First-principles data

Compound  Space group  Theory  Result
TmZnAl  P63/mmc  r²SCAN  cell volume V 118.2 Å³; number of formula units Z 2; volume per atom 19.70 Å³
Cu2InAlTe4  I-42m  PET-OMat-S (machine-learned potential)  cell volume V 472.2 Å³; number of formula units Z 2; volume per atom 29.51 Å³
Sc6PdAl3  P21/m  r²SCAN  cell volume V (20 atoms) 402.4 Å³
Sc6In2GaS3  C2/m  GGA-PBEsol  cell volume V 472.7 Å³; number of formula units Z 2